Simulation summary

## antimony selenoiodide (space group P63mc, hexagonal)
r2SCAN+D3(BJ) results
electron effective mass: 2.70 m_e

## bismuth magnesium scandium oxide BiMg2ScO6 (space group R3, rhombohedral), at T = 300 K
DFT (r2SCAN) results
phonon frequency below which 50% of the heat is carried: 63 cm-1
phonon frequency below which 90% of the heat is carried: 121 cm-1

## strontium calcium bromide SrCaBr2 (space group R-3m, rhombohedral), [1-100] axis strained by +3%, remaining dimensions unchanged
hybrid DFT (HSE06) results
lowest Γ-point phonon frequency excluding acoustic modes (imaginary reported as negative): 25.80 cm-1

## strontium lanthanum rhodium oxide Sr3LaRhO6 (space group R-3c, rhombohedral)
hybrid DFT (HSE06) results
theoretical Eg^dir: 3.81 eV
theoretical band gap including spin-orbit coupling: 3.75 eV

## C3H3F3N4 (space group P21/c, monoclinic)
r2SCAN+rVV10 results
electron effective mass: 5.00 m_e

## Zr6FeNi (space group Amm2)
DFT (r2SCAN) results
N_4d(EF) of Zr in states/(eV·Zr atom): 1.00
N_3d(EF) of Fe in states/(eV·Fe atom): 0.56
N_3d(EF) of Ni in states/(eV·Ni atom): 0.37

## palladium gold boride Pd3AuB (space group C2/m, monoclinic)
DFT (r2SCAN) results
σ_abs/V for a small spherical nanoparticle in water at λ = 400–700 nm: 24 μm²/μm³
σ_abs/V for a small spherical nanoparticle in water at λ = 700–1350 nm: 5.1 μm²/μm³

## L21 AlNi2V
HISS results
DOS within ~0.2 eV of EF: 0.431 states/eV per atom
mean carrier speed at the Fermi energy: 4.682 10⁵ m/s

## GeMg2N4Sn (space group Pmn21, orthorhombic), uniaxial strain ∥ [100]: -0.5%
r2SCAN+D3(BJ)-ATM results
theoretical direct gap Eg,dir: 1.955 eV

## tantalum dihydride (space group Fm-3m, cubic)
DFT (r2SCAN) results
theoretical band gap including spin-orbit coupling: 0.00 eV

## calcium cyanamide (space group R-3m, rhombohedral), at T = 300 K
DFT (r2SCAN) results
ω at 50% κph accumulation (100 nm grains): 130 cm-1
ω at 90% κph accumulation (100 nm grains): 236 cm-1

## LaCu0.375Al0.625O3 (space group R-3c, rhombohedral), random alloy
DFT (r2SCAN) results
volume: 11.2 Å³ per atom

## GeS7Sb4 (space group P21/m, monoclinic), S self-interstitial
r2SCAN+rVV10 with HSE06 band edges results
remark: further charges may be stable
(+2/0) defect level above the top of the valence band: 0.51 eV
(+2/0) defect level below the bottom of the conduction band: 1.12 eV
(0/-2) defect level above the top of the valence band: 0.95 eV
(0/-2) defect level below the bottom of the conduction band: 0.68 eV

## zirconium palladium silicide ZrPdSi3 (space group P2/m, monoclinic)
DFT (r2SCAN) results
elastic constant C11: 209 GPa
elastic constant C12: 91.6 GPa
elastic constant C13: 118 GPa
elastic constant C22: 207 GPa
elastic constant C23: 105 GPa
elastic constant C33: 262 GPa

## platinum nickel germanide Pt2NiGe (space group Fmmm, orthorhombic)
r2SCAN + spin-orbit coupling results
remark: The undoped crystal's own electrons and holes change the coefficient by 10 μV/K or more up to 10²¹ per cm³ at 300 K, up to 10²¹ at 600 K and up to 10²¹ at 900 K, and the second set's often at heavier doping and lower temperature too. Those values, of which some even have their sign reversed, hang on the overlap, and on giving electrons and holes the same relaxation time. HSE06 gives these bands no gap
intrinsic electrical conductivity divided by the relaxation time at 300 K: 41 ×10¹⁸ per Ω m s
intrinsic electrical conductivity divided by the relaxation time at 600 K: 51 ×10¹⁸ per Ω m s
intrinsic electrical conductivity divided by the relaxation time at 900 K: 64 ×10¹⁸ per Ω m s

## AsBaCdF (space group P4/nmm, tetragonal)
hybrid DFT (HSE06) results
HSE06 lattice thermal conductivity in the a direction at 300 K from the phonon BTE: 3.25 W/(m·K)
HSE06 phonon thermal conductivity in the b direction at 300 K from Boltzmann transport theory: 3.25 W/(m·K)
BTE-predicted c-direction phonon thermal conductivity κph at 300 K in HSE06: 1.99 W/(m·K)
mean free path above which phonons carry half of the heat at 300 K (Boltzmann transport, HSE06): 30.3 nm
mean lattice contribution to the thermal conductivity at 300 K with all elements monoisotopic (Boltzmann equation, HSE06): 2.84 W/(m·K)
fractional four-phonon scattering rate Γ4/Γ_tot of heat-carrying phonons at 300 K from the HSE06 Boltzmann transport equation (BTE): 7.5 %